First-principles data

tetragonal VAu₂CuTe₄ (P-42m) by the RPA on formation and cohesion (on r²SCAN's orbitals) -> energy of formation from the elements within the RPA -0.176 eV atom⁻¹
monoclinic YBa₂Se₃ (C2/m) by r²SCAN+rVV10 -> root mean square displacement (RMSD) of Se along the crystallographic a axis at 298 K 0.098 Å, RMS atomic displacement (Se, b axis, 298 K) 0.098 Å, rms displacement of Se along c at 298 K 0.096 Å
orthorhombic ZnLaCsTe₃ (Cmcm), p-type transport by HSE06+SOC -> thermoelectric power (TEP) at 900 K with doping of 1e+18 per cubic centimetre 644 uV/K, thermoelectric power (TEP) at 900 K with doping of 1e+19 per cubic centimetre 447 uV/K, thermoelectric power (TEP) at 900 K with doping of 1e+20 per cubic centimetre 256 uV/K, thermoelectric power (TEP) at 900 K with doping of 1e+21 per cubic centimetre 98 uV/K
Rb2KTeH (P4/mmm), +3% uniaxial strain along [100] by r2SCAN meta-GGA -> lowest zone-centre optic mode frequency (negative when imaginary) 31.51 cm-1, mean clamped-ion dielectric constant 3.555, n∞ (orientational average) 1.886
tetragonal SnGa₆AgCa₂ (P-4m2) by r2SCAN meta-GGA -> volume per atom 20.8 Å³/atom
rhombohedral MoMn₂MgO₆ (R-3m) by r²SCAN+U -> mass per unit volume 4.93 g/cm³, energy relative to the most stable decomposition products 124 meV per atom
tetragonal ordered PbSe₀.₈Te₀.₂ (I4/mmm) by DFT (PBEsol) -> single-crystal elastic constant C44 16.17 GPa, Poisson's ratio νH in the Hill approximation 0.261, longitudinal wave velocity of the polycrystalline aggregate 3.282 km s⁻¹, transverse acoustic velocity vT in polycrystalline form 1.866 km s⁻¹, θD^el 200.0 K
Nb2V5W4 (P-1) by r2SCAN meta-GGA -> zz component of the Nb electric-field-gradient tensor in its principal axis system -4.31 ×10²¹ V/m², η of the EFG at Nb 0.84, magnitude of CQ(Nb) 33.3 MHz, highest nuclear quadrupole resonance frequency of niobium 5.22 MHz
TlVI4 (P-1) by r²SCAN+U+rVV10 -> opposite-spin valence band edge below the VBM 0.06 eV, opposite-spin CBM relative to the overall CBM 1.70 eV
monoclinic ScKRb₂Br₆ (P2₁/c) by r²SCAN+rVV10 -> conduction-band density-of-states effective mass 7.8 m_e, electron effective density of states (Nc) at 300 K 5.4e+20 cm⁻³, E_CB2 − E_CB1 0.00 eV, hole effective mass mh* 22 m_e, DOS effective mass m*_DOS (holes) 20 m_e, effective density of states in the valence band at 300 K 2.3e+21 cm⁻³
tetragonal NpTlRb₂F₈ (I-4m2) by r²SCAN+U -> ΔE_hull 61 meV per atom, mass per unit volume 5.55 g/cm³
tetragonal In₅AgSe₄S₄ (P-42m), evaluated at temperature T = 600 K by r²SCAN+rVV10 -> median mean free path of heat carriers 7.4 nm, median group velocity of heat-carrying phonons 1.4 km s⁻¹, median heat-carrier lifetime 5.5 ps
orthorhombic ULiCsTe₃ (Cmcm) by r²SCAN+rVV10 -> magnetization M 0.33 Bohr magnetons per atom
Ag2ZrSeS2 (C2/m) by r2SCAN meta-GGA -> DOS-weighted average of E − E_VBM over occupied S 3p states -2.96 eV
FrInO2 (I-42d) by r²SCAN shifted to the HSE06 gap -> refractive index in the long-wavelength limit 1.89, ion-clamped dielectric constant 3.56, refractive index at 589 nm 1.95, Δn (long-wavelength limit) 0.036, birefringence at a wavelength of 589 nm 0.035, Abbe number 17
ZrCrSi2 (Pbam) by r2SCAN meta-GGA -> bulk modulus B 136 GPa
SrCdOTe (P63mc) by DFT (PBEsol) (remark: doubtful) -> mean clamped-ion dielectric constant 6.330, n∞ (orientational average) 2.516
trigonal Pt₂TlSe₃ (P-3m1) by r2SCAN meta-GGA -> ΔE_hull 0.0 meV per atom, cohesive energy (E_coh) 4.03 eV atom⁻¹, mass per unit volume 9.51 g/cm³, energy of formation including the spin-orbit interaction -0.489 eV atom⁻¹
orthorhombic Fe₂YAsN (Cmcm) by r2SCAN meta-GGA -> nearest-neighbour bond length d(Fe–N) 1.88 Å, nearest-neighbour bond length d(Fe–As) 2.37 Å, nearest-neighbour bond length d(Y–N) 2.55 Å
CuPt-ordered GaAs₀.₅P₀.₅, As antisite on the Ga site (As(Ga)), Wyckoff position 3a (0, 0, 0) by HSE06 hybrid DFT -> (2+/+) charge transition level above the VBM 0.75 eV, (2+/+) charge transition level below the CBM 1.10 eV, (+/0) charge transition level above the VBM 1.08 eV, (+/0) charge transition level below the CBM 0.78 eV
orthorhombic CuErBaS₃ (Cmcm) by HSE06 hybrid DFT (remark: 4f levels left out) -> calculated Eg (direct) 2.33 eV
Ta2OsIr3Zn2 (P42/nnm) by r²SCAN, with independent particles -> imaginary refractive index k of the film at 365 nm 3.29, film refractive index at 365 nm 3.74
HfTiN2O (I4mm) by B3PW91 -> calculated Eg 2.50 eV
monoclinic MoAs₂S (C2/m) by r2SCAN meta-GGA -> bare Drude plasma energy 3.21 eV, smallest principal Drude plasma energy ħω_p 0.79 eV, lowest bulk plasmon energy 8.18 eV, interband absorption edge 0.33 eV, fraction of incident sunlight absorbed by an opaque specimen 55 %, T_vis of a 10 nm film 33 %